{"compound": "TlYCl4", "space_group": "C2/c", "method": "r2SCAN+rVV10", "heat of formation [eV/atom]": -2.20}
{"compound": "Zr2TiC2", "space_group": "C2/m, monoclinic", "method": "r²SCAN", "C44 [GPa]": 106, "C55 [GPa]": 123, "C66 [GPa]": 115, "C15 [GPa]": 20.6, "C25 [GPa]": 4.3, "C35 [GPa]": -3.2}
{"compound": "Ba4PtTi2O10", "space_group": "Cmce, orthorhombic", "system": "antisite Pt on the Ba sublattice, site 8f at 0 0.23 0.1", "method": "r2SCAN with HSE06 band edges", "number of unpaired electrons in the +2 charge state": 0.00, "number of unpaired electrons in the +1 charge state": 1, "number of unpaired electrons in the 0 charge state": 0.00, "number of unpaired electrons in the -2 charge state": 0.00}
{"compound": "TiVRh6", "space_group": "P4/mmm, tetragonal", "method": "r²SCAN", "imaginary dielectric function ε2 (interband only) at 0.5 eV": 37, "imaginary dielectric function ε2 (interband only) at 0.75 eV": 43, "imaginary dielectric function ε2 (interband only) at 1 eV": 62, "imaginary dielectric function ε2 (interband only) at 1.25 eV": 59, "imaginary dielectric function ε2 (interband only) at 1.5 eV": 67, "imaginary dielectric function ε2 (interband only) at 2 eV": 53}
{"compound": "Dy2BiO2", "space_group": "I4/mmm", "method": "r²SCAN", "Re(ε) at 633 nm": 0.24, "imaginary part of the dielectric constant at a wavelength of 633 nm": 0.46}
{"compound": "ZrTiGe", "space_group": "P-62m, hexagonal", "method": "GGA-PBEsol", "remark": "without LO-TO splitting", "highest phonon wavenumber at q = 0 (without LO–TO splitting) [cm-1]": 309}
{"compound": "Y3NbO7", "space_group": "P-1, triclinic", "system": "free holes", "method": "HSE06 + SOC", "S at carrier concentration 1e+18 cm⁻³ and T = 300 K [μV/K]": 687, "S at carrier concentration 1e+19 cm⁻³ and T = 300 K [μV/K]": 489, "S at carrier concentration 1e+20 cm⁻³ and T = 300 K [μV/K]": 295, "S at carrier concentration 1e+21 cm⁻³ and T = 300 K [μV/K]": 122}
{"compound": "CaGd2O4", "space_group": "Pnma, orthorhombic", "system": "Gd-155 Moessbauer spectrometry", "method": "r²SCAN", "mean isomer shift δ with respect to a source in SmPd3 [mm/s]": 0.46}
{"compound": "ScInN2", "space_group": "P-4m2", "method": "r²SCAN", "density [g/cc]": 5.20, "decomposition energy ΔEd (compound minus competing phases) [meV per atom]": 180, "cohesive energy [eV/atom]": 4.96}
{"compound": "Y2ZnIn", "space_group": "P4/mmm", "method": "r²SCAN", "remark": "metallic, and in good metals electrons carry most of the heat", "K/G": 1.69, "longitudinal acoustic velocity [km/s]": 4.36, "shear wave velocity [km/s]": 2.51, "mean acoustic wave velocity [km/s]": 2.78, "TD [K]": 285, "minimum phonon thermal conductivity [W/mK]": 0.62}
{"compound": "CsScW2O8", "space_group": "P-3m1, trigonal", "method": "r2SCAN+rVV10", "heat of formation [eV/atom]": -2.71}
{"compound": "GaS", "space_group": "R-3m, rhombohedral", "system": "+1% biaxial strain in the (10-10) plane", "method": "r2SCAN+rVV10", "remark": "doubtful", "conduction-band effective mass [m₀]": 0.54}
{"compound": "CaTi2O4", "space_group": "Cmcm, orthorhombic", "system": "u: 6.5, double counting: following, bands: r2scan, kelvin: 600", "method": "r2SCAN+DMFT at 600 K with U = 6.5 eV, paramagnetic", "largest long-lived local moment of the paramagnet along a single axis from dynamical mean-field theory [μB]": 0.93, "largest instantaneous local magnetic moment along one axis from DMFT [μB]": 1.29}
{"compound": "AgMn2Se4", "space_group": "Fd-3m", "method": "r²SCAN", "Vzz(Ag) [×10²¹ V/m²]": 0.00, "Vzz(Mn) [×10²¹ V/m²]": -0.96, "Mn quadrupolar asymmetry parameter ηQ": 0.00, "absolute value of eQV_zz/h at the manganese nucleus [MHz]": 7.64, "highest NQR transition frequency for Mn [MHz]": 2.29, "Vzz(Se) [×10²¹ V/m²]": 1.23}
{"compound": "MgPtGa", "space_group": "P-6m2", "method": "LDA", "calculated bandgap [eV]": 0.00}
{"compound": "CaNi2", "space_group": "P6/mmm, hexagonal", "system": "(11-22) surface, no spin", "method": "r²SCAN", "workfunction [eV]": 3.30}
{"compound": "La3Ag2Al4", "space_group": "C2/m", "system": "(110) surface, 8.5 Å film", "method": "r²SCAN", "workfunction [eV]": 3.25}
{"compound": "K3Tl3CoO8", "space_group": "R-3m", "method": "r²SCAN", "Nv at 300 K [cm^-3]": 1.1e+20, "energy separation to the next valence band of the same spin [eV]": 0.00, "energy spacing ΔE between the α- and β-spin valence-band tops [eV]": 0.21}
{"compound": "RbAgPuCl6", "space_group": "P-31c, trigonal", "method": "r2SCAN+rVV10", "conduction-band effective mass parallel to the ab plane [m₀]": 36}
{"compound": "ScAlTa2O8", "space_group": "Imm2, orthorhombic", "method": "HSE", "calculated bandgap [eV]": 4.40}
{"compound": "NiAl2O4", "space_group": "Cm, monoclinic", "observed": "NiAl2O4 (Fd-3m): refractive index = 1.875 (at 589 nm)", "method": "r2SCAN+U shifted to the HSE06 gap", "n at 589 nm along the indicatrix axis 15° from the crystallographic c axis": 1.80, "refractive index n along [010] at λ = 589 nm": 1.81, "refractive index for 589 nm light polarised at an angle of 15° to the a-axis": 1.81}
{"compound": "CsRb2TlAt4", "space_group": "P4/mmm, tetragonal", "system": "(110) surface", "method": "r2SCAN+rVV10", "specific surface energy [J m-2]": 0.20}
{"compound": "TiMnRhIr", "space_group": "F-43m, cubic", "method": "r²SCAN", "CIELAB lightness L*": 79, "a* (CIELAB colour)": -4, "CIE b*": -2, "colour coordinate C* (CIELAB)": 5}
{"compound": "LuInGa", "space_group": "P-6m2, hexagonal", "method": "PET-MAD-S 1.6 (machine-learned potential)", "average volume per atom [Å3/atom]": 21.3}
{"compound": "Hf4IrGa3", "space_group": "Pmm2, orthorhombic", "method": "r²SCAN", "Re(ε) at 633 nm": -2.6, "imaginary part of the dielectric constant at a wavelength of 633 nm": 18}
{"compound": "CuPS", "space_group": "Pnma, orthorhombic", "method": "r2SCAN+rVV10", "heat of formation [eV/atom]": -0.30}
{"compound": "TaRu3", "space_group": "P-6m2, hexagonal", "method": "r²SCAN", "C11 [GPa]": 422, "C12 [GPa]": 251, "C13 [GPa]": 168, "C33 [GPa]": 536, "C44 [GPa]": 22.2}
{"compound": "tetragonal YTaO4", "space_group": "I4_1/a, tetragonal", "system": "antisite Y on the Ta sublattice", "method": "r2SCAN with HSE06 band edges", "remark": "further charges may be stable", "no-phonon line energy for electron trapping by the defect in charge state -1 [eV]": 4.84, "relaxation energy for electron capture in charge state -1 [eV]": 1.41, "average phonon energy for electron capture in charge state -1 [meV]": 53, "Huang–Rhys factor (lower bound) for electron capture in the -1 charge state": 26.5, "classical electron capture barrier for charge state -1 [eV]": 2.09, "luminescence peak if a centre of charge -1 captures an electron radiatively [eV]": 3.43}
{"compound": "CaTiF6", "space_group": "C2/m, monoclinic", "system": "Ca-site Sr, 1 in 4", "method": "r2SCAN+rVV10", "remark": "doubtful: the cells may differ in a second way, such as a distortion that only some of them made, so their differences needn't come from the stated change", "substitution energy E_sub [eV]": -0.30}
{"compound": "MgVB3", "space_group": "Cmcm, orthorhombic", "method": "r²SCAN", "Re(ε) at 633 nm": 0.36, "imaginary part of the dielectric constant at a wavelength of 633 nm": 24}
{"compound": "Sc3RuIr2", "space_group": "P-3m1, trigonal", "method": "r²SCAN", "spectral reflectance R(λ) at 450 nm [%]": 36, "spectral reflectance R(λ) at 550 nm [%]": 45, "spectral reflectance R(λ) at 633 nm [%]": 59, "spectral reflectance R(λ) at 650 nm [%]": 60}
{"compound": "Pt2In3", "space_group": "P-3m1, trigonal", "system": "In-site Au (11-fold site), 1 in 18", "method": "GGA-PBEsol", "remark": "doubtful", "substitution energy E_sub [eV]": 0.62}